| compound | symmetry | case | functional | result |
|---|---|---|---|---|
| (1 1 0)-oriented Al8Cu4Er surface | I4/mmm, No. 139 | a half-occupied layer of ErCu2 termination above 2 Al | r2SCAN | surface energy 1.51 J/m^2 |
| LiMnPO4 | Cmcm | (010) surface, ending in half a plane of O over Li | r2SCAN+U | energy of the lowest unoccupied surface state below the CBM 0.53 eV; tensile surface stress τ averaged over in-plane directions 2.4 N/m |
| Al2Co8MoTa | P3m1, No. 156 | - | PBEsol | mean atomic volume 11.7 Å3/atom |
| Sn2PtSc6 | P-62m, No. 189 | - | r2SCAN | reflectance at 450 nm 39 %; reflectance at 550 nm 41 %; reflectance at 633 nm 42 %; reflectance at 650 nm 44 % |